First-principles data

TiSi2N4 in P-3m1; r2SCAN; cell volume V (Z = 1): 73.01 Å³; volume per atom: 10.43 Å³
AuCuSb in F-43m; PBEsol; cell volume V: 240.2 Å³; number of formula units Z: 4
Sc3Zn in Pm-3m; r2SCAN; cell volume V (4 atoms): 84.91 Å³
Ag2Ga3Al3 in P-4m2; PET-MAD-S 1.6 (machine-learned potential); cell volume V: 132.3 Å³; number of formula units Z: 1
PdHgIn4 in R-3m; PBEsol; cell volume V (hexagonal axes, Z = 3): 429.3 Å³
NiAs-type BeSe; MACE-MPA-0 (machine-learned potential); cell volume V: 58.81 Å³; number of formula units Z: 2
beta-K2SO4-type Ba2SiO4; SevenNet-0 (machine-learned potential); cell volume V: 466.5 Å³; number of formula units Z: 4
3C-SiC in F-43m; PBEsol; cell volume V (Z = 4): 82.70 Å³; volume per atom: 10.34 Å³